Computed values

| Compound | Symmetry | Functional | Result |
|---|---|---|---|
| LiTaO3 | P4/mbm | PET-MAD-S 1.6 (machine-learned potential) | volume of the unit cell 113.2 Å³; number of formula units Z 2 |
| Ga2Sc | Cmcm, no. 63 | PBEsol | volume of the unit cell (Z = 4) 214.3 Å³ |
| InZr3 | I4/mmm, no. 139 | r2SCAN | volume of the unit cell (Z = 2) 180.2 Å³ |
| MgCu2-type CeOs2 | - | r2SCAN | volume of the unit cell 437.5 Å³; number of formula units Z 8 |
| GeO8TiZr2 | C222, no. 21 | PBEsol | volume of the unit cell 301.7 Å³; number of atoms in the cell 24 |
| Sc2BiO2 | I4/mmm | TM | volume of the unit cell (10 atoms) 169.7 Å³ |
| Si2Y | Fm-3m, no. 225 | N12 | volume of the unit cell 260.4 Å³; number of atoms in the cell 12; volume per atom 21.70 Å³ |
| Pb2CuWSe6 | I4/m | PET-MAD-S 1.6 (machine-learned potential) | volume of the unit cell 474.1 Å³; number of formula units Z 2 |